Task: estimate the HSE06+D3 result for bismuthinite (Bi$_{2}$S$_{3}$) (+3.6% [010]/[100] shear strain).
Answer: nearest-neighbor distance averaged over all atoms 2.625 Å, shortest S–neighbor distance in the first coordination shell 2.588 Å and longest S bond length in the first coordination shell 3.034 Å